DFT results

DFT (r2SCAN) gives Tb3InN (Pm-3m, #221) an energy above the convex hull of 0.0 meV atom⁻¹, a DOS at the Fermi level of 0.36 per eV per atom, an unenhanced Sommerfeld coefficient γ of 4.25 mJ/(mol K²) and a mass density of 8.95 g cm⁻³.
DFT (r2SCAN) predicts that BaZn3Al4 (P4/mmm, #123) has an energy above the convex hull of 38 meV atom⁻¹, an E_coh of 2.79 eV atom⁻¹, a DOS at the Fermi level of 0.29 per eV per atom, an unenhanced Sommerfeld coefficient γ of 5.52 mJ/(mol K²) and a mass density of 4.54 g cm⁻³.
DFT (r2SCAN) gives SrAuIn (P-62m) an energy above the convex hull of 20 meV atom⁻¹, an E_coh of 3.26 eV atom⁻¹, a DOS at the Fermi level of 0.53 per eV per atom, an unenhanced Sommerfeld coefficient γ of 3.75 mJ/(mol K²), a mass density of 8.39 g cm⁻³ and an E_form (SOC) of -0.733 eV atom⁻¹.
PBEsol+DMFT gives SmRh3C (Pm-3m, #221) a γel of 1.545 mJ/(mol K²).
r2SCAN+rVV10 predicts that InGa3Sb4 (P-43m, #215) has a volume V at room temperature of 30.15 Å3/atom, a density at room temperature of 5.58 g cm⁻³, a bulk modulus K0 in the static approximation of 53 GPa, a bulk modulus K at T = 0 K of 52 GPa, a bulk modulus K at room temperature of 51 GPa and a Cp(300 K) of 192.0 J/(mol K).
DFT (r2SCAN) predicts that Ca3Ag7Ge4 (Imm2) has an energy above the convex hull of 44 meV atom⁻¹, an E_coh of 3.29 eV atom⁻¹, a DOS at the Fermi level of 0.27 per eV per atom, an unenhanced Sommerfeld coefficient γ of 9.0 mJ/(mol K²) and a mass density of 6.84 g cm⁻³.
DFT (r2SCAN) gives Zr4Pd2N (Fd-3m, #227) a phonon entropy Sph(50 K) of 23.1 J/(mol K), a phonon entropy Sph(100 K) of 77.0 J/(mol K), a phonon entropy Sph(200 K) of 165.9 J/(mol K), a phonon entropy Sph(298 K) of 227.5 J/(mol K), a phonon entropy Sph(600 K) of 343.7 J/(mol K) and a phonon entropy Sph(1000 K) of 431.9 J/(mol K).
DFT (r2SCAN) predicts that Hf3Zr3PtBi2 (P-62m, #189) has an energy above the convex hull of 0.0 meV atom⁻¹, an E_coh of 5.73 eV atom⁻¹, a DOS at the Fermi level of 0.56 per eV per atom, an unenhanced Sommerfeld coefficient γ of 11.79 mJ/(mol K²), a mass density of 11.74 g cm⁻³ and an E_form (SOC) of -0.559 eV atom⁻¹.
r2SCAN+rVV10 gives GeP (R-3m, #166) an energy above the convex hull of 18 meV atom⁻¹, an E_coh of 3.81 eV atom⁻¹, a DOS at the Fermi level of 0.03 per eV per atom, an unenhanced Sommerfeld coefficient γ of 0.16 mJ/(mol K²) and a mass density of 3.94 g cm⁻³. As measured, GeP (tetragonal high-pressure phase (distorted NaCl), quenched, I4mm) has a density of 4.9 g/cm³ (X-ray density).
DFT (r2SCAN) gives CuFe2Rh3S8 (R3m, #160) a phonon entropy Sph(50 K) of 22 J/(mol K), a phonon entropy Sph(100 K) of 91 J/(mol K), a phonon entropy Sph(200 K) of 239 J/(mol K), a phonon entropy Sph(298 K) of 356 J/(mol K), a phonon entropy Sph(600 K) of 584 J/(mol K) and a phonon entropy Sph(1000 K) of 759 J/(mol K).
DFT (r2SCAN) predicts that LaNiAuAl2 (P4/nmm, #129) has an energy above the convex hull of 76 meV atom⁻¹, an E_coh of 4.52 eV atom⁻¹, a DOS at the Fermi level of 0.69 per eV per atom, an unenhanced Sommerfeld coefficient γ of 8.10 mJ/(mol K²), a mass density of 7.72 g cm⁻³ and an E_form (SOC) of -0.707 eV atom⁻¹.
DFT (r2SCAN) gives Li4Zn2GeSi (P-6m2) an energy above the convex hull of 0.0 meV atom⁻¹, an E_coh of 2.58 eV atom⁻¹, a DOS at the Fermi level of 0.08 per eV per atom, an unenhanced Sommerfeld coefficient γ of 1.60 mJ/(mol K²) and a mass density of 3.39 g cm⁻³.
DFT (r2SCAN) gives TlScS2 (P6_3/mmc, #194) a phonon entropy Sph(50 K) of 27.2 J/(mol K), a phonon entropy Sph(100 K) of 58.8 J/(mol K), a phonon entropy Sph(200 K) of 110.8 J/(mol K), a phonon entropy Sph(298 K) of 146.8 J/(mol K), a phonon entropy Sph(600 K) of 214.0 J/(mol K) and a phonon entropy Sph(1000 K) of 264.4 J/(mol K).
DFT (r2SCAN) gives Mn2Sb3 (R-3c, #167) an energy above the convex hull of 118 meV atom⁻¹, an E_coh of 2.89 eV atom⁻¹, a DOS at the Fermi level of 0.42 per eV per atom, an unenhanced Sommerfeld coefficient γ of 5.00 mJ/(mol K²), a mass density of 6.75 g cm⁻³ and an E_form (SOC) of -0.070 eV atom⁻¹.
DFT (r2SCAN) gives MgCdSn2P4 (I-4, #82) a softest optical mode frequency at q = 0 (negative if unstable) of 72.79 cm⁻¹, a direction-averaged CLTE at room temperature of 4.626 ×10⁻⁶ K⁻¹, a thermodynamic Grüneisen parameter γth at room temperature of 0.606, a heat capacity Cp at room temperature of 179.36 J/(mol K) and a S at 298.15 K of 239.92 J/(mol K).
DFT (r2SCAN) gives SrMg4In (Pmma, #51) an energy above the convex hull of 66 meV atom⁻¹, an E_coh of 1.99 eV atom⁻¹, a DOS at the Fermi level of 0.32 per eV per atom, an unenhanced Sommerfeld coefficient γ of 4.50 mJ/(mol K²) and a mass density of 3.02 g cm⁻³.
DFT (r2SCAN) predicts that BaPt2P3 (P21/c) has a phonon entropy Sph(50 K) of 31.8 J/(mol K), a phonon entropy Sph(100 K) of 75.0 J/(mol K), a phonon entropy Sph(200 K) of 143.4 J/(mol K), a phonon entropy Sph(298 K) of 193.2 J/(mol K), a phonon entropy Sph(600 K) of 291.0 J/(mol K) and a phonon entropy Sph(1000 K) of 366.0 J/(mol K).
DFT (r2SCAN) predicts that Ca2TaN3 (Cmc2_1, #36) has a phonon entropy Sph(50 K) of 7.8 J/(mol K), a phonon entropy Sph(100 K) of 29.4 J/(mol K), a phonon entropy Sph(200 K) of 78.6 J/(mol K), a phonon entropy Sph(298 K) of 120.0 J/(mol K), a phonon entropy Sph(600 K) of 209.4 J/(mol K) and a phonon entropy Sph(1000 K) of 282.6 J/(mol K).
DFT (r2SCAN) gives YCu4Al8 (I4/mmm) a CV at 50 K of 52 J/(mol K), a CV at 100 K of 159 J/(mol K), a CV at 200 K of 260 J/(mol K), a CV at 298 K of 292 J/(mol K), a CV at 600 K of 316 J/(mol K) and a CV at 1000 K of 321 J/(mol K).
DFT (r2SCAN) gives CaGe2O5 (P-1, #2) a CV at 50 K of 14.4 J/(mol K), a CV at 100 K of 52.8 J/(mol K), a CV at 200 K of 112.0 J/(mol K), a CV at 298 K of 144.8 J/(mol K), a CV at 600 K of 181.6 J/(mol K) and a CV at 1000 K of 192.8 J/(mol K).
r2SCAN+rVV10 predicts that amorphous (SiO2)0.89(SrO)0.11 (remark: a learned potential made the glass) has a vibrational entropy (300 K) of 1.83 k_B per atom and a zero-point energy of 100 meV atom⁻¹.
DFT (r2SCAN) predicts that YAu6Al (C2/m, #12) has an energy above the convex hull of 58 meV atom⁻¹, an E_coh of 3.99 eV atom⁻¹, a DOS at the Fermi level of 0.29 per eV per atom, an unenhanced Sommerfeld coefficient γ of 5.44 mJ/(mol K²), a mass density of 14.72 g cm⁻³ and an E_form (SOC) of -0.466 eV atom⁻¹.
DFT (r2SCAN) gives Sc2CoGe3 (Cm, #8) an energy above the convex hull of 91 meV atom⁻¹, an E_coh of 4.63 eV atom⁻¹, a DOS at the Fermi level of 0.48 per eV per atom, an unenhanced Sommerfeld coefficient γ of 6.78 mJ/(mol K²) and a mass density of 6.08 g cm⁻³.
DFT (r2SCAN) gives AgMnCr4S8 (F-43m, #216) an energy above the convex hull of 0.0 meV atom⁻¹, an E_coh of 4.07 eV atom⁻¹, a DOS at the Fermi level of 0.34 per eV per atom, an unenhanced Sommerfeld coefficient γ of 11.3 mJ/(mol K²) and a mass density of 4.01 g cm⁻³.